Compound  Space group  Method  Result
SnPt₆Ta  P4/mmm  DFT (r2SCAN)  energy above the ground-state hull 29 meV per atom; cohesive energy (E_coh) 6.22 eV/atom; DOS at EF 0.47 per eV per atom; bare electronic specific heat coefficient γ 8.88 mJ/(mol K²); density 19.03 g cm⁻³; formation energy E_f calculated with spin–orbit coupling (SOC) -0.525 eV/atom
In₈PdY₂  P4/mmm  DFT (r2SCAN)  energy above the ground-state hull 2 meV per atom; cohesive energy (E_coh) 3.39 eV/atom; DOS at EF 0.38 per eV per atom; bare electronic specific heat coefficient γ 9.8 mJ/(mol K²); density 7.63 g cm⁻³
Ag₃K₄RbF₁₂  Im3̄  DFT (r2SCAN)  energy above the ground-state hull 57 meV per atom; cohesive energy (E_coh) 3.30 eV/atom; DOS at EF 0.75 per eV per atom; bare electronic specific heat coefficient γ 35.4 mJ/(mol K²); density 3.50 g cm⁻³
CoFeSb₄  P2/m  DFT (r2SCAN)  energy above the ground-state hull 94 meV per atom; cohesive energy (E_coh) 3.26 eV/atom; DOS at EF 0.20 per eV per atom; bare electronic specific heat coefficient γ 2.88 mJ/(mol K²); density 8.19 g cm⁻³; formation energy E_f calculated with spin–orbit coupling (SOC) 0.002 eV/atom
OsGdB₂  Pnma  DFT (r2SCAN)  energy above the ground-state hull 0.0 meV per atom; cohesive energy (E_coh) 6.68 eV/atom; DOS at EF 0.40 per eV per atom; bare electronic specific heat coefficient γ 3.76 mJ/(mol K²); density 12.13 g cm⁻³; formation energy E_f calculated with spin–orbit coupling (SOC) -0.555 eV/atom
AlYCa  P6₃/mmc  DFT (r2SCAN)  energy above the ground-state hull 36 meV per atom; cohesive energy (E_coh) 3.55 eV/atom; DOS at EF 0.21 per eV per atom; bare electronic specific heat coefficient γ 1.47 mJ/(mol K²); density 3.14 g cm⁻³
Al₂MgSrGe₂  P3̄m1  DFT (r2SCAN)  energy above the ground-state hull 142 meV per atom; cohesive energy (E_coh) 3.38 eV/atom; DOS at EF 0.30 per eV per atom; bare electronic specific heat coefficient γ 4.20 mJ/(mol K²); density 3.99 g cm⁻³
RhCaSr₂Ba  P4/mmm  DFT (r2SCAN)  energy above the ground-state hull 61 meV per atom; cohesive energy (E_coh) 2.78 eV/atom; DOS at EF 0.55 per eV per atom; bare electronic specific heat coefficient γ 6.55 mJ/(mol K²); density 3.64 g cm⁻³
Ga₂Zn₃Y₂  C2/m  DFT (r2SCAN)  energy above the ground-state hull 64 meV per atom; cohesive energy (E_coh) 3.16 eV/atom; DOS at EF 0.38 per eV per atom; bare electronic specific heat coefficient γ 6.30 mJ/(mol K²); density 6.41 g cm⁻³
CuPd₄Sr₂Ge₃  P4̄m2  DFT (r2SCAN)  energy above the ground-state hull 18 meV per atom; cohesive energy (E_coh) 4.19 eV/atom; DOS at EF 0.47 per eV per atom; bare electronic specific heat coefficient γ 11.1 mJ/(mol K²); density 7.54 g cm⁻³
Au₂LaSr  P4/mmm  DFT (r2SCAN)  energy above the ground-state hull 39 meV per atom; cohesive energy (E_coh) 3.96 eV/atom; DOS at EF 0.78 per eV per atom; bare electronic specific heat coefficient γ 7.32 mJ/(mol K²); density 9.36 g cm⁻³; formation energy E_f calculated with spin–orbit coupling (SOC) -0.831 eV/atom
Mn₁₂Ta  Fmm2  DFT (r2SCAN)  energy above the ground-state hull 138 meV per atom; cohesive energy (E_coh) 3.47 eV/atom; DOS at EF 0.63 per eV per atom; bare electronic specific heat coefficient γ 19.4 mJ/(mol K²); density 7.77 g cm⁻³; formation energy E_f calculated with spin–orbit coupling (SOC) 0.118 eV/atom
Nb₆TaHf  Amm2  DFT (r2SCAN)  energy above the ground-state hull 38 meV per atom; cohesive energy (E_coh) 6.58 eV/atom; DOS at EF 1.35 per eV per atom; bare electronic specific heat coefficient γ 25.44 mJ/(mol K²); density 10.29 g cm⁻³; formation energy E_f calculated with spin–orbit coupling (SOC) 0.033 eV/atom
Mn₂Ag₁₄Se₉  P3̄  DFT (r2SCAN)  energy above the ground-state hull 47 meV per atom; cohesive energy (E_coh) 2.99 eV/atom; DOS at EF 0.008 per eV per atom; bare electronic specific heat coefficient γ 0.47 mJ/(mol K²); density 6.87 g cm⁻³
Pb₂LiRb₃F₉  P3̄m1  DFT (r2SCAN)  energy above the ground-state hull 81 meV per atom; cohesive energy (E_coh) 3.84 eV/atom; DOS at EF 0.28 per eV per atom; bare electronic specific heat coefficient γ 9.9 mJ/(mol K²); density 5.28 g cm⁻³; formation energy E_f calculated with spin–orbit coupling (SOC) -2.636 eV/atom
ZrNiGe2  P4/nmm  DFT (r2SCAN)  energy above the ground-state hull 49 meV per atom; cohesive energy (E_coh) 5.12 eV/atom; DOS at EF 0.54 per eV per atom; bare electronic specific heat coefficient γ 5.08 mJ/(mol K²); density 7.58 g cm⁻³